DFT (r2SCAN) predicts that GaY$_2$LaC (P4/mmm) has a field gradient Vzz (La) of -29.8 ×10²¹ V/m², a field gradient's asymmetry (La) of 0.00, a quadrupole coupling size (La) of 149 MHz, a highest NQR line (La) of 31.8 MHz, a field gradient Vzz (Y) of -24.5 ×10²¹ V/m² and a field gradient's asymmetry (Y) of 0.08.